Calculated properties

crystal  space group  functional  volume of the unit cell (Z = 2) [Å³]
Al₄Ga₂N₃P₃  Cm  DFT-HSE06  359.9